DFT results

PBE+U predicts that K2Ni4Zn2O7 (space group P4_2/mnm) has a magnetic moment per formula unit of 0.00 μB.
DFT-PBEsol gives CuFeSe2 (space group P3m1) (remark: another spin order may be lower) a magnetic moment per formula unit of 3.69 μB.
DFT-r2SCAN gives Hg3SnF6 (space group C2/m) a magnetic moment per formula unit of 0.00 μB.
r²SCAN+U predicts that CuScGaO4 (space group R3m) (remark: the magnetic order is undecided) has a magnetic moment per formula unit of 1.00 μB.
r²SCAN+rVV10 gives Na2CePaSe4 (space group P2/m) a magnetic moment per formula unit of 3.00 μB.
OFR2 predicts that ScInMnMoO6 (space group R3) (remark: another spin order may be lower) has a magnetic moment per formula unit of 7.0 μB.
DFT-r2SCAN predicts that Hf2Mo3N6 (space group P63/mcm) has a magnetic moment per formula unit of 0.00 μB.
DFT-r2SCAN predicts that HgSnF6 (space group P-1) has a magnetic moment per formula unit of 0.00 μB.
DFT-r2SCAN gives Sr3Y2Si3O12 (space group Ia-3d) a magnetic moment per formula unit of 0.00 μB.
PBE+U gives Cd2MnOF4 (space group Cmcm) (remark: another spin order may be lower) a magnetic moment per formula unit of 5.00 μB.
DFT-r2SCAN predicts that LaAl2 (space group I41/amd) has a magnetic moment per formula unit of 0.00 μB.
DFT-r2SCAN predicts that ScNiPt2 (space group P4/mmm) has a magnetic moment per formula unit of 0.63 μB.
DFT-r2SCAN predicts that RuO2 (space group Pbcn) has a magnetic moment per formula unit of 0.00 μB.
r²SCAN+rVV10 gives Ba2ScAlTe3Se2 (space group Cmc21) a magnetic moment per formula unit of 0.00 μB.
DFT-PBEsol gives MnPb2 (space group I4/mcm) (remark: not the ground state) a magnetic moment per formula unit of 3.17 μB.
DFT-r2SCAN predicts that ZnIn2GeN4 (space group I-42m) has a magnetic moment per formula unit of 0.00 μB.